{"compound": "ErSc₂In₃Se₆", "space_group": "#12", "method": "r2SCAN+rVV10", "energy separation ΔE to the next valence band [eV]": 1.52}